Q: What does r2SCAN+U give for AlInNi15O32Si7 in Cm, monoclinic?
A: The cell volume (112 atoms) is 1070 Å³.

Q: What does r2SCAN+rVV10 give for AuNa2 in I4/mcm, tetragonal?
A: The cell volume (Z = 4) is 293.2 Å³ and the volume per atom is 24.43 Å³.

Q: What does GGA-PBEsol give for BiIn in P4/nmm, tetragonal?
A: The cell volume (Z = 2) is 117.1 Å³ and the volume per atom is 29.29 Å³.

Task: estimate the r2SCAN meta-GGA result for C7Hf4Ta3 in C2/m, monoclinic.
Answer: cell volume 330.6 Å³ and number of formula units Z 2

Q: What does PET-MAD-S 1.6 (machine-learned potential) give for HfN3Ti2 in P-3m1, trigonal?
A: The cell volume is 61.71 Å³, the number of atoms in the cell is 6 and the volume per atom is 10.28 Å³.

Task: estimate the GGA-PBEsol result for Co3GaSc2 in R-3m, rhombohedral.
Answer: cell volume (hexagonal axes, Z = 3) 245.1 Å³ and volume per atom 13.62 Å³

Q: What does r2SCAN meta-GGA give for GeP4SnZn2 in I-4, tetragonal?
A: The cell volume is 339.7 Å³ and the number of formula units Z is 2.

Task: estimate the r2SCAN+D3(BJ) result for AuGaO2 in P4/mmm, tetragonal.
Answer: cell volume (4 atoms) 52.13 Å³

Q: What does PET-OMAD-S+D3(BJ) (machine-learned potential) give for HgLi2S2SnTe2 in Ama2, orthorhombic?
A: The cell volume is 807.3 Å³ and the number of atoms in the cell is 32.

Task: estimate the r2SCAN+rVV10 result for InSb-IV in Cmcm, orthorhombic.
Answer: cell volume 670.3 Å³, number of formula units Z 12 and volume per atom 27.93 Å³

Task: estimate the PET-OMat-S (machine-learned potential) result for Mo3Ni2 in C2/m, monoclinic.
Answer: cell volume (10 atoms) 137.1 Å³ and volume per atom 13.71 Å³

Task: estimate the PBE+U result for Au2CoO4Si in Pc, monoclinic.
Answer: cell volume 235.8 Å³ and number of atoms in the cell 16